Computed values

| Crystal | Symmetry | System | Theory | Remark | Result |
|---|---|---|---|---|---|
| F₆PdZn | R-3, rhombohedral | F self-interstitial (Fᵢ), in the growth limit that most favours this defect | r²SCAN with HSE06 band edges | - | formation energy with Fermi level at valence band top (charge +1) 1.78 eV; formation energy with Fermi level at valence band top (charge 0) 2.64 eV; formation energy with Fermi level at valence band top (charge -1) 5.52 eV |
| AsCsSe₂ | Pbca, orthorhombic | As self-interstitial (Asᵢ), in the growth limit that most favours this defect | r²SCAN+rVV10 with HSE06 band edges | further charges may be stable; From another starting structure this defect rearranged the whole cell, so a lower form exists, its energies are upper limits, and its levels may be wrong | formation energy with Fermi level at valence band top (charge +3) 1.65 eV; formation energy with Fermi level at valence band top (charge +2) 1.32 eV; formation energy with Fermi level at valence band top (charge +1) 0.82 eV; formation energy with Fermi level at valence band top (charge -1) 2.43 eV |
| Cd₂SSe₂Zn | Cmc2₁, orthorhombic | Se-site N (N_{Se}), in the growth limit that most favours this defect | r²SCAN+rVV10 with HSE06 band edges | further charges may be stable | formation energy with Fermi level at valence band top (charge +1) 4.20 eV; formation energy with Fermi level at valence band top (charge 0) 3.42 eV; formation energy with Fermi level at valence band top (charge -1) 3.69 eV |
| CuAu-ordered AlGaN₂ | - | antisite N on the Ga sublattice (N_{Ga}), in the growth limit that most favours this defect | r²SCAN with HSE06 band edges | - | formation energy with Fermi level at valence band top (charge +2) 6.13 eV; formation energy with Fermi level at valence band top (charge +1) 7.13 eV; formation energy with Fermi level at valence band top (charge 0) 9.28 eV; formation energy with Fermi level at valence band top (charge -1) 11.65 eV; formation energy with Fermi level at valence band top (charge -2) 15.58 eV |
| WMo3Se2S6 | P-6m2 | Se vacancy, in the growth that favours it most | r²SCAN+rVV10 with HSE06 band edges | - | formation energy with Fermi level at valence band top (charge 0) 1.41 eV; formation energy with Fermi level at valence band top (charge -1) 2.67 eV |
| Ag₂B₂S₃Se | C2, monoclinic | H interstitial (Hᵢ), in the growth limit that most favours this defect | r²SCAN with HSE06 band edges | - | formation energy with Fermi level at valence band top (charge +1) 0.62 eV; formation energy with Fermi level at valence band top (charge 0) 2.43 eV; formation energy with Fermi level at valence band top (charge -1) 2.65 eV |
| Al₃N₄Y | Cm, monoclinic | N-site C (C_{N}), Wyckoff 2a (0.57, 0, 0.27), at the chemical potential limit that most favors the defect | r²SCAN with HSE06 band edges | - | formation energy with Fermi level at valence band top (charge +3) -2.70 eV; formation energy with Fermi level at valence band top (charge +2) -1.50 eV; formation energy with Fermi level at valence band top (charge 0) 1.92 eV; formation energy with Fermi level at valence band top (charge -1) 4.18 eV |
| Al₂GaP₃ | Cc, monoclinic | missing P atom (V_{P}), Wyckoff 4a (0.37, 0.42, 0.13), at the chemical potential limit that most favors the defect | r²SCAN with HSE06 band edges | further charges may be stable | formation energy with Fermi level at valence band top (charge -3) 9.62 eV |